[DFT-HSE06] amorphous Sc0.4O0.6, V_O, mean over sites (remark: this method missed its lab check; a learned potential made the glass; only 1 of 6 sites gave a value): Et − EV, vertical transition 0 → -1 = 5.79 eV, vertical charge transition level below the CBM, charge 0 to -1 = -0.20 eV